Calculated properties

When intermetallic HfZn3 [Cmcm, No. 63] is calculated with r2SCAN, the interband ε2 (3 eV) is 14 and the interband ε2 (5 eV) is 12.